DFT results

Crystal	Space group	Functional	Unit-cell volume (Z = 1) [Å³]	Volume per atom [Å³]
Cd3AsAt3	Pmm2	r2SCAN+rVV10	266.1	38.02